DFT results

YNiAl5 (P4/mmm) by r2SCAN => calculated density 3.91 g cm⁻³, formation energy ΔEcp relative to the most competing phases 42 meV/atom, cohesive energy 4.30 eV atom⁻¹, DOS at the Fermi level 0.29 per eV per atom
Hf4AuAl3 (Pmm2) by r2SCAN => real part of the dielectric constant at a wavelength of 633 nm 2.6, Im(ε) at 633 nm 16
RuNiGaSi (Pmmm) by PBEsol => N(E) within ~0.2 eV of EF 0.531 states/eV per atom, mean Fermi velocity ⟨vF⟩ 3.946 10⁵ m/s, directionally averaged bare plasma frequency 5.068 eV, (ρλ)_avg over directions 10.00 10⁻¹⁶ Ω m²
Bi4MgTe7 (P-3m1) by r²SCAN+rVV10 => in-plane (ab) electron effective mass 0.18 mₑ, effective mass of electrons along the crystallographic c axis 2.7 mₑ
cesium sodium iron chloride double perovskite (Fm-3m), (110) facet, 14.5 Å thick film by PBEsol => surface energy σ 0.2 J m-2
K3LiPu2S6 (C2/m) by HSE06 => calculated smallest valence-to-conduction band separation at the same k-point 1.76 eV
CeIrSi3 (I4mm) by r2SCAN => net spin moment 0.0 μB/atom
HfNiAl2 (Cmcm) by r2SCAN => Ni quadrupolar coupling constant CQ (absolute value) 15.0 MHz, highest NQR transition frequency for Ni 7.70 MHz, principal EFG component Vzz at the Al site 1.46 ×10²¹ V/m², asymmetry parameter of the electric field gradient at Al 0.02, Al quadrupolar coupling constant CQ (absolute value) 5.18 MHz, highest NQR transition frequency for Al 1.55 MHz
YSc5N6 (C2/m), holes by HSE06 with spin–orbit coupling => maximum PF/τ at 300 K 9.3 ×10¹⁰ W/(m K² s), maximum PF/τ at 600 K 27 ×10¹⁰ W/(m K² s), maximum PF/τ at 900 K 50 ×10¹⁰ W/(m K² s)
GaAl6P4As3 (R3m), -1% biaxial strain parallel to (11-20) by HSE06 => calculated band gap Eg 1.9 eV
interfacial In_Ge or In_Si defect in the Si0.75Ge0.25/Si(001) heterostructure, sheet concentration of 1.69×10¹⁴ atoms/cm² by r2SCAN (remark: the alloy is an ordered stand-in) => E(impurity at interface) − E(impurity in bulk Si) -0.15 eV, bulk-to-interface segregation energy ΔE_seg (Si0.75Ge0.25 bulk reference) 0.05 eV, partition energy in Si0.75Ge0.25 relative to Si -0.20 eV
Lu3AsS2 (P-3m1) by r²SCAN+SOC => formation energy per atom -2.0 eV atom⁻¹